Simulation summary

CaBiSiS4 (P4/nnc) / r2SCAN / unit cell volume: 805.8 Å³ / number of atoms in the cell: 28
TmPtSb (F-43m) / PBEsol / unit cell volume: 277.4 Å³ / number of formula units Z: 4 / volume per atom: 23.12 Å³